When CsBaCoF$_{6}$ (space group F$\bar{4}$3m) is calculated with r2SCAN+U, the maximum electromechanical coupling coefficient k_t² is 3.4 %, the piezoelectric charge coefficient d$_{33}$ along the direction of its maximum is 15.7 pC/N, the maximum longitudinal piezoelectric stress coefficient is 0.50 C/m2, the maximum effective transverse piezoelectric coefficient e$_{31}$,f is 0.56 C/m2, the maximum longitudinal piezoelectric voltage coefficient is 127.0 mV m/N and the largest ratio of the squared effective piezoelectric coefficient e$_{31}$,f to the absolute permittivity is 2.7 GPa.